Simulation summary

When BaCa2Ga2Ge2 [Immm, no. 71] is calculated with r²SCAN, the interband ε_2 at 3 eV is 12 and the interband ε_2 at 5 eV is 7.4.
When Ti2PdCu3 [C2/c, no. 15] is calculated with r²SCAN, the average partial charge on titanium by Bader partitioning is 1.24 e, the average partial charge on palladium by Bader partitioning is -1.05 e and the average partial charge on copper by Bader partitioning is -0.48 e.
When a Nb_W center in sanmartinite (ZnWO4) is calculated with DD-RSH-CAM, the (+3/0) defect level above the top of the valence band is 1.35 eV, the (+3/0) defect level below the bottom of the conduction band is 4.14 eV, the (0/-1) defect level above the top of the valence band is 1.75 eV and the (0/-1) defect level below the bottom of the conduction band is 3.74 eV.
We ran HSE on C10H14Cd2Cl4CuN4O8 [P-1, no. 2] and found that its calculated energy gap is 3.9 eV.
We ran HSE on Cu3Co(PO4)4 [Pm, no. 6] and found that its calculated energy gap is 1.3 eV.
We ran r²SCAN on the (101) face of Ta2Ru [I4/mmm, no. 139] (Ta termination above Ru) and found that its half the trace of the surface stress tensor (tensile positive) is 2.8 N/m.
We ran r²SCAN on Cs3CuHg2F9 [C2/m, no. 12] and found that its magnetic moment is 0.0 μB/atom.
We ran HSE06+BSE on CH7Ga3O [P-1] and found that its ground-state direct-exciton binding energy is 1.196 eV and its lowest bright exciton energy is 2.693 eV.